{"compound": "CsSbBrF₃", "space_group": "P1̄, No. 2", "method": "r2SCAN shifted to the HSE06 gap", "589 nm refractive index along an indicatrix axis inclined at 48° to a": 1.66, "refractive index n at 34° from [010] (λ = 589 nm)": 1.83, "n (λ = 589 nm, E at 27° to c)": 1.84}
{"compound": "BiNpO4(OH)2", "space_group": "P-1", "method": "r2SCAN shifted to the HSE06 gap + spin-orbit coupling", "refractive index n at 52° from [010] (λ = 589 nm)": 2.17, "589 nm refractive index along an indicatrix axis inclined at 32° to a": 2.49, "n (λ = 589 nm, E at 38° to c)": 2.71}
{"compound": "CsRb₂SbCl₆", "space_group": "R3, No. 146", "method": "r2SCAN shifted to the HSE06 gap + spin-orbit coupling", "n_o(589 nm)": 1.79, "n (E ∥ c, λ = 589 nm)": 1.77}
{"compound": "CsNaAgH3", "space_group": "P21/m", "method": "r2SCAN shifted to the HSE06 gap", "n (λ = 589 nm, E at 44° to c)": 1.89, "589 nm refractive index along an indicatrix axis inclined at 19° to a": 1.99, "b-axis refractive index at 589 nm": 2.11}